Calculated properties

[DFT-r2SCAN] La4Ni2Ag3 (P2/m): shear modulus = 18.5 GPa, Young's modulus = 50.0 GPa, Poisson ratio = 0.35, density = 7.55 g/cm³, hydrostatic bulk modulus = 54.7 GPa, universal anisotropy index = 0.12
[DFT-r2SCAN] Sr4SnO6 (R-3c): shear modulus = 52.7 GPa, Young's modulus = 134 GPa, Poisson ratio = 0.27, density = 5.51 g/cm³, hydrostatic bulk modulus = 96.5 GPa, universal anisotropy index = 0.35